Calculated properties

Task: estimate the r²SCAN result for Bi1 S8 Ti4 (#5).
Answer: electron DOS effective mass 3.9 m_0, Nc at 300 K 1.9e+20 cm^-3, gap to the next-higher conduction band in the same spin channel 0.04 eV, hole mass 1.8 m_0, hole DOS effective mass 2.0 m_0 and Nv at 300 K 6.9e+19 cm^-3

Task: estimate the r2SCAN+U result for RbFeCl3 (C2/c).
Answer: electron DOS effective mass 15 m_0, Nc at 300 K 1.5e+21 cm^-3, gap to the next-higher conduction band in the same spin channel 0.13 eV, hole DOS effective mass 18 m_0, Nv at 300 K 1.9e+21 cm^-3 and splitting between the top valence band and the next same-spin band 0.41 eV

Q: What does r²SCAN give for Ba2 Fe2 N1 P2 (#12)?
A: The electron DOS effective mass is 1.6 m_0, the Nc at 300 K is 5e+19 cm^-3, the gap to the next-higher conduction band in the same spin channel is 0.23 eV, the hole mass is 2.2 m_0, the hole DOS effective mass is 5.0 m_0 and the Nv at 300 K is 2.8e+20 cm^-3.

Q: What does r2SCAN+rVV10 give for Be1 Na1 Sc1 Te3 (#63)?
A: The electron DOS effective mass is 0.73 m_0, the Nc at 300 K is 1.6e+19 cm^-3, the energy difference between the first and second conduction bands is 0.17 eV, the hole mass is 0.40 m_0, the hole DOS effective mass is 0.88 m_0 and the Nv at 300 K is 2.1e+19 cm^-3.

Task: estimate the r2SCAN+rVV10 result for In1 Rb1 Sb1 (#12).
Answer: electron DOS effective mass 0.25 m_0, Nc at 300 K 3.1e+18 cm^-3, energy difference between the first and second conduction bands 1.07 eV, hole mass 0.31 m_0, hole DOS effective mass 0.73 m_0 and Nv at 300 K 1.6e+19 cm^-3

Q: What does r²SCAN give for Cs1 O2 P1 S1 (#14)?
A: The electron DOS effective mass is 0.45 m_0, the Nc at 300 K is 7.6e+18 cm^-3, the energy difference between the first and second conduction bands is 0.37 eV, the hole mass is 45 m_0, the hole DOS effective mass is 16 m_0 and the Nv at 300 K is 1.6e+21 cm^-3.

Q: What does r2SCAN+rVV10 give for C15H13Cl2N5Zn (C2/c)?
A: The electron DOS effective mass is 9.4 m_0, the Nc at 300 K is 7.3e+20 cm^-3, the energy difference between the first and second conduction bands is 0.00 eV, the hole mass is 6.3 m_0, the hole DOS effective mass is 7.2 m_0 and the Nv at 300 K is 4.9e+20 cm^-3.

Q: What does r2SCAN+rVV10 give for Fe5 K7 S10 (#15)?
A: The electron DOS effective mass is 13 m_0, the Nc at 300 K is 1.2e+21 cm^-3, the gap to the next-higher conduction band in the same spin channel is 0.04 eV, the hole DOS effective mass is 16 m_0, the Nv at 300 K is 1.6e+21 cm^-3 and the splitting between the top valence band and the next same-spin band is 0.08 eV.